With r2SCAN meta-GGA, we obtain for monoclinic Ca8PdAg2 (Cm) a mean Bader charge (Ca) of 1.06 e, a mean Bader charge (Pd) of -3.01 e and a mean Bader charge (Ag) of -2.73 e.